Computed values

We ran DFT-r2SCAN on YbLaO₃ (Pnma) and found that its shear elastic modulus is 68.9 GPa, its Young's modulus is 179 GPa, its Poisson ratio is 0.30, its mass density is 8.10 g/cm³, its hydrostatic bulk modulus is 150 GPa and its universal elastic anisotropy index is 0.07.